Within HSE06, C7H14O6 [C2] is found to have a calculated Eg of 6.63 eV.
Within r2SCAN+rVV10, NaPaSe2 [R-3m] is found to have an atomic volume of 25.4 Å^3/atom.
Tb2CBrCl [P3m1] was studied in r2SCAN+rVV10 shifted to the HSE06 gap, where its ordinary index no at 589 nm (E ⊥ c) equals 2.33 and its refractive index at 589 nm for light polarized along c equals 2.60.
NbCl4 [C2/m] was studied in r2SCAN+rVV10, where its shear modulus μ equals 10.9 GPa, its modulus of elasticity equals 27.4 GPa, its Poisson's coefficient ν equals 0.26, its mass density equals 3.21 g/cm3, its modulus of hydrostatic compression equals 16.5 GPa and its universal anisotropy factor AU equals 3.1. Experimentally, it has a density of 3.2 g/cm³ (monoclinic, 298 K).
K2MgGeCl6 [R-3] was studied in r2SCAN, where its hole effective mass (harmonic mean over directions) equals 2.332 m_0.
Zr5TaZn4 [P4/mmm] was studied in r2SCAN, where its magnetic moment equals 0.00 μB per atom.
Within r2SCAN, Sr5Ge3 [P4/ncc] is found to have a mass density of 4.14 g/cm3, an energy above the convex hull of competing phases of 7 meV per atom, an atomization energy per atom of 3.24 eV/atom and a Fermi-level density of states of 0.25 per eV per atom.
Sr2Bi2O2S3 [C2/m] was studied in HSE06 + spin-orbit coupling, where its undoped Seebeck coefficient at 900 K equals 130 uV/K.
Mg2AgN [Cmcm] was studied in r2SCAN, where its lightness (L*) equals 79, its CIE 1976 a* coordinate equals 2, its CIELAB yellow-blue coordinate b* equals 9 and its CIE 1976 a,b chroma equals 9.
TbTiVN4 [Pnma] was studied in r2SCAN (remark: 4f moments left out), where its magnetic moment equals 0.00 μB per atom.
Within r2SCAN, Re in contact with AlGaAs2(110) is found to have an interfacial energy per unit area (γ_int) of 1.78 J/m2.
Fe vacancy in marcasite FeTe2 [Pnnm] was studied in r2SCAN with HSE06 band edges (remark: further charges may be stable), where its E(-1/-2) - E_VBM equals 0.48 eV and its E_CBM - E(-1/-2) equals 0.61 eV.